Simulation summary

Compound & Functional & Remark & Result \\
\hline
P4̄m2 Ga₂AsP(001) [zincblende (100)] covered by C2/m As₂Te₃(001) & r2SCAN+rVV10 with HSE06 band edges & - & valence band lineup (As₂Te₃ measured from Ga₂AsP) -0.14 eV; conduction band lineup (As₂Te₃ measured from Ga₂AsP) -1.23 eV \\
P-3m1 HfS2(0001) on Pnma GeSe(100) & r2SCAN+rVV10 with HSE06 band edges & - & valence band lineup (HfS₂ measured from GeSe) -1.43 eV; conduction band lineup (HfS₂ measured from GeSe) -0.92 eV \\
I4₁/amd BaCu₂O₂(001) covered by Fm3̄m MgO(100), coincidence cell 2 & r2SCAN+rVV10 with HSE06 band edges & - & valence band lineup (MgO measured from BaCu₂O₂) -1.02 eV; conduction band lineup (MgO measured from BaCu₂O₂) 3.09 eV \\
P4̄m2 AlGaAs₂(112) [zincblende (110)] covered by P4̄m2 AlInAs₂(112) [zincblende (110)], coincidence cell 2 & r2SCAN+rVV10 with HSE06 band edges & not checked against measurements & valence band lineup (AlInAs₂ measured from AlGaAs₂) 0.13 eV; conduction band lineup (AlInAs₂ measured from AlGaAs₂) -0.23 eV \\
R-3m Bi2Se3(0001) on R-3m RbSmS2(0001) & r2SCAN+rVV10 with HSE06 band edges & 4f levels left out & valence band lineup (Bi₂Se₃ measured from RbSmS₂) -1.00 eV; conduction band lineup (Bi₂Se₃ measured from RbSmS₂) -3.87 eV \\
I4̄2d CuInSe₂(110) covered by P4̄m2 Ga₂AsP(112) [zincblende (110)], coincidence cell 2 & r2SCAN+rVV10 & not checked against measurements & valence band lineup (Ga₂AsP measured from CuInSe₂) -0.35 eV; conduction band lineup (Ga₂AsP measured from CuInSe₂) 1.03 eV \\
Fd3̄m Si(110) covered by P4/nmm BiOF(001), coincidence cell 4 & r2SCAN+rVV10 with HSE06 band edges & - & valence band lineup (BiOF measured from Si) -3.05 eV; conduction band lineup (BiOF measured from Si) 0.0350 eV \\
P6₃/mmc MgMoN₂(0001) covered by P2₁ HfZrO₄(102) [ferroelectric hafnia (210)] & r2SCAN+rVV10 with HSE06 band edges & - & valence band lineup (HfZrO₄ measured from MgMoN₂) -4.24 eV; conduction band lineup (HfZrO₄ measured from MgMoN₂) 0.20 eV \\
Fm3̄m ZrO₂(111) covered by Cmcm CaPtO₃(010) & r2SCAN+rVV10 with HSE06 band edges & - & valence band lineup (CaPtO₃ measured from ZrO₂) 0.773 eV; conduction band lineup (CaPtO₃ measured from ZrO₂) -1.11 eV \\
R3̄m Bi₂Se₃(0001) covered by P4̄2₁m BaS₃(100) & r2SCAN+rVV10 with HSE06 band edges & - & valence band lineup (BaS₃ measured from Bi₂Se₃) -0.0891 eV; conduction band lineup (BaS₃ measured from Bi₂Se₃) 2.14 eV \\
Cmce KO(110) on I41/amd ThSiO4(100) & r2SCAN+rVV10 with HSE06 band edges & - & valence band lineup (KO measured from ThSiO₄) 1.46 eV; conduction band lineup (KO measured from ThSiO₄) -1.11 eV \\
Pmn2₁ Cu₂MgSiSe₄(010) covered by P3̄m1 MgBr₂(0001) & r2SCAN+rVV10 with HSE06 band edges & - & valence band lineup (MgBr₂ measured from Cu₂MgSiSe₄) -2.36 eV; conduction band lineup (MgBr₂ measured from Cu₂MgSiSe₄) 0.985 eV \\
P4₂/nmc ZrO₂(001) covered by P4mm PbTiO₃(100) & r2SCAN+rVV10 with HSE06 band edges & - & valence band lineup (PbTiO₃ measured from ZrO₂) 1.92 eV; conduction band lineup (PbTiO₃ measured from ZrO₂) -0.910 eV \\
R3̄m Ba₃As₂O₈(011̄2) covered by Cmc2₁ HfGeTe₄(010) & r2SCAN+rVV10 with HSE06 band edges & - & valence band lineup (HfGeTe₄ measured from Ba₃As₂O₈) 2.88 eV; conduction band lineup (HfGeTe₄ measured from Ba₃As₂O₈) -2.74 eV \\
P-3m1 Ba3MgNb2O9(0001) on Fd-3m ZnGa2O4(111) & r2SCAN+rVV10 with HSE06 band edges & - & valence band lineup (Ba₃MgNb₂O₉ measured from ZnGa₂O₄) -0.27 eV; conduction band lineup (Ba₃MgNb₂O₉ measured from ZnGa₂O₄) -0.44 eV \\
I4/mmm Ba4As2O(001) on F-43m InAs(110) & r2SCAN+rVV10 with HSE06 band edges & - & valence band lineup (Ba₄As₂O measured from InAs) 0.318 eV; conduction band lineup (Ba₄As₂O measured from InAs) 1.16 eV \\
I4₁/amd YPO₄(100) covered by F4̄3m ScPdSb(110) & r2SCAN+rVV10 with HSE06 band edges & - & valence band lineup (ScPdSb measured from YPO₄) 5.02 eV; conduction band lineup (ScPdSb measured from YPO₄) -2.45 eV \\
P4̄m2 Si₃Ge(112) [diamond structure (110)] covered by F4̄3m BeTe(110), coincidence cell 3 & r2SCAN+rVV10 with HSE06 band edges & this method missed its lab check & valence band lineup (BeTe measured from Si₃Ge) -0.55 eV; conduction band lineup (BeTe measured from Si₃Ge) 1.01 eV \\
Fd3̄m ZnAl₂O₄(111) covered by P6₃/mmc ScAl₃C₃(0001) & r2SCAN+rVV10 with HSE06 band edges & - & valence band lineup (ScAl₃C₃ measured from ZnAl₂O₄) 4.91 eV; conduction band lineup (ScAl₃C₃ measured from ZnAl₂O₄) -0.397 eV \\
I-42d ZnGeAs2(110) on P-4m2 Si3Ge(112) [diamond structure (110)] & r2SCAN+rVV10 with dielectric-dependent hybrid r2SCAN band edges & not checked against measurements & valence band lineup (ZnGeAs₂ measured from Si₃Ge) -0.07 eV; conduction band lineup (ZnGeAs₂ measured from Si₃Ge) 0.11 eV \\
Fm3̄m Ar(110) covered by Pnma LaYO₃(100) & r2SCAN+rVV10 with HSE06 band edges & - & valence band lineup (LaYO₃ measured from Ar) 4.87 eV; conduction band lineup (LaYO₃ measured from Ar) 0.81 eV \\
I4/mcm AgAuF₄(110) covered by Fm3̄m CaF₂(110), coincidence cell 2 & r2SCAN+rVV10 with HSE06 band edges & - & valence band lineup (CaF₂ measured from AgAuF₄) -1.79 eV; conduction band lineup (CaF₂ measured from AgAuF₄) 5.40 eV \\
P6₃/mmc LaSeF(101̄4) covered by Cmc2₁ BaMgF₄(010), coincidence cell 2 & r2SCAN+rVV10 with HSE06 band edges & - & valence band lineup (BaMgF₄ measured from LaSeF) -4.08 eV; conduction band lineup (BaMgF₄ measured from LaSeF) 2.94 eV \\
Pmc2₁ ScAlN₂(010) [wurtzite (10-10)] covered by P1̄ HfZrO₄(001) [baddeleyite (001)] & r2SCAN+rVV10 with HSE06 band edges & - & valence band lineup (HfZrO₄ measured from ScAlN₂) -2.02 eV; conduction band lineup (HfZrO₄ measured from ScAlN₂) -0.86 eV \\